In<sub>4</sub>SbAs<sub>3</sub> [P-43m, #215] by GFN1-xTB (tight binding) -> cell volume 237.9 Å³, number of formula units Z 1, volume per atom 29.74 Å³
InGa2Al3P6 [Pm] by MACE-MPA-0 (machine-learned potential) -> cell volume 260.8 Å³, number of formula units Z 1
La3PbC [Pm-3m] by r²SCAN -> cell volume 143.8 Å³, number of formula units Z 1, volume per atom 28.77 Å³
KFe<sub>2</sub>S<sub>2</sub> [I4/mmm, #139] by r2SCAN+rVV10 -> cell volume 165.7 Å³, number of atoms in the cell 10, volume per atom 16.57 Å³
WMo<sub>6</sub> [R-3m, #166] by N12 -> cell volume (hexagonal axes, Z = 3) 325.8 Å³
NbSe<sub>4</sub> [P4/mcc, #124] by HSE06 -> cell volume (10 atoms) 221.5 Å³, volume per atom 22.15 Å³
NaLaTi<sub>2</sub>O<sub>6</sub> [P4/mmm, #123] by MACE-MPA-0 (machine-learned potential) -> cell volume (Z = 1) 119.6 Å³, volume per atom 11.96 Å³
BaSrS<sub>2</sub>O<sub>6</sub> [R-3, #148] by HISS -> cell volume (hexagonal axes) 507.4 Å³, number of formula units Z 3, volume per atom 16.91 Å³
Mg<sub>2</sub>Sc<sub>2</sub>O<sub>5</sub> [P6<sub>3</sub>/mmc, #194] by PBEsol -> cell volume 218.9 Å³, number of atoms in the cell 18
zincblende SnGe by AM05 -> cell volume 231.5 Å³, number of formula units Z 4, volume per atom 28.94 Å³
MgIn<sub>2</sub> [C2/c, #15] by r²SCAN -> cell volume (Z = 8) 571.8 Å³
Si [I4/mmm, #139] by PBEsol -> cell volume (2 atoms) 28.44 Å³, volume per atom 14.22 Å³